Calculated properties

AgFe<sub>2</sub>VO<sub>6</sub> (Fdd2)
functional: DFT (PBE)
net magnetization: 0.00 Bohr magnetons per atom

Ba<sub>2</sub>ZrSi<sub>2</sub>O<sub>8</sub> (P4bm)
functional: r2SCAN meta-GGA
net magnetization: 0.00 Bohr magnetons per atom